1. rhombohedral Mn₃Co₃Si₂ in R3m: DFT-PBEsol electronic mean free path λ at T = 300 K weighted by contribution to the current 1.9 nm, spin polarisation of the current towards the majority spin 100 %
2. orthorhombic MnFeB₂ in Amm2: DFT-PBEsol electronic mean free path λ at T = 300 K weighted by contribution to the current 7.3 nm, spin polarisation of the current towards the majority spin 24 %